{"formula": "Cu3VTe4", "sg": "P-43m", "xc": "AMSET without the carriers' screening of phonons (r2SCAN's bands fitted to HSE06's, with spin-orbit coupling)", "hole mobility at 600 K (AMSET) [cm²/(V s)]": 124, "AMSET power factor S²σ at optimal hole doping at 600 K [μW/(cm K²)]": 36.4, "AMSET thermopower at 600 K for 10¹⁹ cm⁻³ hole doping [μV/K]": 381, "maximum p-type thermoelectric figure of merit at 600 K (assumed κL)": 1.19, "AMSET hole mobility along the second-best axis at 600 K [cm²/(V s)]": 124, "hole POP scattering rate at 600 K (undoped crystal) [per ps]": 23.5}